Computed values

formula & space group & system & theory & remark & result \\
\hline
sodium chromium oxide Na2Cr2O7 & P-1, #2 & - & r2SCAN & - & calculated Eg^dir 2.90 eV \\
MoP(10-10) (P-6m2)/SrO(100) (Fm-3m) contact & - & - & r2SCAN+rVV10 with HSE06 band edges & this method failed a lab check: a barrier's change between two metals on one substrate & Schottky barrier Φn 3.72 eV; Schottky barrier Φp 1.05 eV \\
CaSiN2 & P212121 & (100) surface & r2SCAN & - & surface formation energy 1.91 J/m² \\
C9H6N3O7Tb & P-1, #2 & - & r2SCAN+rVV10 & - & 45 component of the elastic stiffness tensor in Voigt notation 1.6 GPa; 46 component of the elastic stiffness tensor in Voigt notation 4.1 GPa; 56 component of the elastic stiffness tensor in Voigt notation 0.4 GPa \\
Sn3BrCl5 & C2/m, #12 & - & r2SCAN+rVV10 & - & 5s orbital population per Sn atom (occupied states) 1.9; mean energy of the filled tin 5s states measured from the valence band edge -4.99 eV; 5p orbital population per Sn atom (occupied states) 1.3; 4p orbital population per Br atom (occupied states) 5.4; mean energy of the filled bromine 4p states measured from the valence band edge -2.49 eV; 3p orbital population per Cl atom (occupied states) 5.4 \\
NdCd(111) (Pm-3m)/ZnSiO3(100) (C2/c) contact & - & - & r2SCAN+rVV10 with HSE06 band edges & this method failed a lab check: a barrier's change between two metals on one substrate; 4f levels left out & Schottky barrier Φn 0.56 eV; Schottky barrier Φp 4.99 eV \\
cadmium copper oxide CdCu4O5 & I-4m2, #119 & - & HSE06 & - & calculated energy band gap 0.00 eV \\
TiMoN2 & P63/mmc & (10-10) surface & r2SCAN & - & work function 3.68 eV \\
Tb on BAs(001) & - & - & r2SCAN & - & specific interface energy γi -1.53 J/m² \\
Ca-Ag-Zn compound CaAgZn & Pnma, #62 & - & r2SCAN & - & ε2^inter(3 eV) 4.5; ε2^inter(5 eV) 3.3 \\
amorphous Si79P15Al6 oxide & - & - & r2SCAN+rVV10 & a learned potential made the glass & volumetric mass density 2.312 g/cm³; modulus of elasticity in tension 68.825 GPa; average cation coordination number 4.036; mean bond length 1.619 Å; energy of formation ΔEf -2.861 eV/atom \\
barium indium oxide Ba3In2O6 & I4/mmm, #139 & F substitutional on O, atomic position 4e: 0, 0, 0.3 & r2SCAN with HSE06 band edges & further charges may be stable & (1+/0) defect level above the top of the valence band 2.09 eV; (1+/0) defect level below the bottom of the conduction band 0.01 eV \\